First-principles data

double perovskite La2O6PtZn, zinc-site aluminum (Al_Zn) by r2SCAN with HSE06 band edges → N_unpaired (q = +1) 0.00, N_unpaired (q = 0) 1, N_unpaired (q = -1) 0.00
chalcopyrite MgSiP2 (I-42d), C on P's site by r2SCAN with HSE06 band edges (remark: further charges may be stable) → N_unpaired (q = 0) 1, N_unpaired (q = -1) 0.00
AgBaLaSSe2 (Cmcm, #63), lanthanum vacancy (V_La) by r2SCAN+rVV10 with HSE06 band edges (remark: further charges may be stable) → N_unpaired (q = +3) 0.00, N_unpaired (q = +1) 0.00, N_unpaired (q = -1) 0.00, N_unpaired (q = -2) 1, N_unpaired (q = -3) 0.00
F2Ge2Ho3LiO8 (C2/c, #15), lithium vacancy (V_Li) by r2SCAN with HSE06 band edges (remark: further charges may be stable) → N_unpaired (q = 0) 1, N_unpaired (q = -1) 0.00
KCu2NbSe4 (Ama2), Ti on Nb's site by r2SCAN+rVV10 with HSE06 band edges → N_unpaired (q = 0) 1, N_unpaired (q = -1) 0.00
AsInLi4O6 (C2, #5), arsenic-site silicon (Si_As) by r2SCAN with HSE06 band edges (remark: further charges may be stable) → N_unpaired (q = 0) 1, N_unpaired (q = -1) 0.00
GeS7Sb4 (P21/m, #11), germanium-site nickel (Ni_Ge) by r2SCAN+rVV10 with HSE06 band edges (remark: further charges may be stable) → N_unpaired (q = 0) 2, N_unpaired (q = -1) 1, N_unpaired (q = -2) 0.00
Li4Ca(BO3)2 (Pnnm), N on O's site, site 4g at 0.25 0.86 0 by r2SCAN with HSE06 band edges → N_unpaired (q = +1) 0.00, N_unpaired (q = 0) 1, N_unpaired (q = -1) 0.00
Cu4S16Zr7 (R3m, #160), zirconium-site vanadium, crystallographic site 9b, atomic coordinates (0.16, 0.84, 0.39) by r2SCAN with HSE06 band edges → N_unpaired (q = +1) 0.00, N_unpaired (q = 0) 1, N_unpaired (q = -1) 2
β-gallia (C2/m, #12), oxygen self-interstitial (O_i) by r2SCAN with HSE06 band edges → N_unpaired (q = +3) 1, N_unpaired (q = +1) 1, N_unpaired (q = 0) 0.00, N_unpaired (q = -1) 1, N_unpaired (q = -2) 0.00
CuNbO3 (C2/m, #12), niobium-on-copper antisite defect (Nb_Cu), 4g (0, 0.15, 0) by r2SCAN with HSE06 band edges (remark: further charges may be stable) → N_unpaired (q = +4) 0.00, N_unpaired (q = +3) 1, N_unpaired (q = +2) 2
fergusonite lutetium orthotantalate (C2/c, #15), tantalum-on-lutetium antisite defect (Ta_Lu) by r2SCAN with HSE06 band edges → N_unpaired (q = +2) 0.00, N_unpaired (q = +1) 1, N_unpaired (q = -1) 1, N_unpaired (q = -2) 0.00, N_unpaired (q = -4) 0.00